Computed values

crystal & space group & method & result \\
\hline
Ho3ReB7 & Cmcm & r2SCAN & net moment without 4f moments 0.24 μB per formula unit; magnetisation without 4f moments 0.022 T; spin polarisation at Fermi level percent without 4f moments -49 \\
Ho2Cu2O5 & Pna2_1, no. 33 & r2SCAN & net moment without 4f moments 0.00 μB per formula unit \\